Computed values

CsMoSO6 (P312, trigonal) by SOGGA => net magnetic moment 0.23 μB/formula unit
LiSr2TaO5 (Ima2, orthorhombic) by BEEF-vdW => net magnetic moment 0.00 μB/formula unit